VO [Pmmn] by PBEsol+DMFT at 600 K → smaller of the magnetic-ion shares of the valence and conduction band edge states in DMFT, taken as 0 when no gap exists or a wide band sets it 92 %
Mg$_{3}$V$_{4}$(PO$_{4}$)$_{6}$ [P$\bar{1}$] by r2SCAN+DMFT at 600 K → smaller of the magnetic-ion shares of the valence and conduction band edge states in DMFT, taken as 0 when no gap exists or a wide band sets it 89 %
Mn$_{3}$AlC [Pm$\bar{3}$m], double counting: fixed, bands: pbesol, kelvin: 600 by PBEsol+DMFT at 600 K with a fixed double counting → smaller of the magnetic-ion shares of the valence and conduction band edge states in DMFT, taken as 0 when no gap exists or a wide band sets it 0.00 %
HfFe$_{3}$As$_{4}$ [Pm], double counting: fixed, bands: r2scan, kelvin: 600 by r2SCAN+DMFT at 600 K with a fixed double counting → smaller of the magnetic-ion shares of the valence and conduction band edge states in DMFT, taken as 0 when no gap exists or a wide band sets it 0.00 %
ZrTi$_{3}$As$_{2}$ [I4mm] by PBEsol+DMFT at 600 K with a fixed double counting → smaller of the magnetic-ion shares of the valence and conduction band edge states in DMFT, taken as 0 when no gap exists or a wide band sets it 0.00 %
Mn$_{8}$Ge [I4/mmm], double counting: fixed, bands: r2scan, kelvin: 600 by r2SCAN+DMFT at 600 K with a fixed double counting → smaller of the magnetic-ion shares of the valence and conduction band edge states in DMFT, taken as 0 when no gap exists or a wide band sets it 0.00 %, average long-lived magnetic moment of the Mn atoms from DMFT 3.05 Bohr magnetons
Co$_{2}$Pd$_{4}$P [P4/mmm], double counting: fixed, bands: pbesol, kelvin: 600 by PBEsol+DMFT at 600 K with a fixed double counting → smaller of the magnetic-ion shares of the valence and conduction band edge states in DMFT, taken as 0 when no gap exists or a wide band sets it 0.00 %
NiPd$_{3}$Au$_{7}$ [Cm], u: 7.2, double counting: fixed, bands: r2scan, kelvin: 600 by r2SCAN+DMFT at 600 K with U = 7.2 eV and a fixed double counting → smaller of the magnetic-ion shares of the valence and conduction band edge states in DMFT, taken as 0 when no gap exists or a wide band sets it 0.00 %
W$_{3}$MnRh$_{4}$ [Pmm2], double counting: fixed, bands: r2scan, kelvin: 600 by r2SCAN+DMFT at 600 K with a fixed double counting → smaller of the magnetic-ion shares of the valence and conduction band edge states in DMFT, taken as 0 when no gap exists or a wide band sets it 0.00 %
BaV$_{3}$O$_{8}$ [P2$_{1}$/m] by PBEsol+DMFT at 600 K → smaller of the magnetic-ion shares of the valence and conduction band edge states in DMFT, taken as 0 when no gap exists or a wide band sets it 44 %
LiNiN [Pmc2$_{1}$], double counting: fixed, bands: r2scan, kelvin: 600 by r2SCAN+DMFT at 600 K with a fixed double counting → smaller of the magnetic-ion shares of the valence and conduction band edge states in DMFT, taken as 0 when no gap exists or a wide band sets it 0.00 %
VPdZn6 [P4/mmm], double counting: fixed, bands: r2scan, kelvin: 600 by r2SCAN+DMFT at 600 K with a fixed double counting → smaller of the magnetic-ion shares of the valence and conduction band edge states in DMFT, taken as 0 when no gap exists or a wide band sets it 0.00 %